| compound | symmetry | theory | remark | result |
|---|---|---|---|---|
| orthorhombic Mn-Ru compound Mn$_{3}$Ru | Cmcm | DFT-r2SCAN | - | nearest neighbours (Mn–Mn) 2.58 Å; nearest neighbours (Mn–Ru) 2.61 Å |
| Hf(0001) on HfO2(001) (tetragonal zirconia structure) | - | r²SCAN+rVV10 | this method failed a lab check: a work of adhesion's change between two substrates | work of separation 2.37 J/m²; work of adhesion (at most twice the metal's surface energy) 2.37 J/m²; contact angle 84.6 degrees |
| SrCaN | P21/m | r²SCAN+rVV10 | - | elastic constant (C46) -1.2 GPa |
| monoclinic C$_{2}$H$_{2}$BrN$_{3}$Zn | P2$_{1}$/c | r²SCAN+rVV10 | - | elastic constant (C44) 5.2 GPa; elastic constant (C55) 4.9 GPa; elastic constant (C66) 12.3 GPa; elastic constant (C15) -1.7 GPa; elastic constant (C25) -4.4 GPa; elastic constant (C35) 1.5 GPa |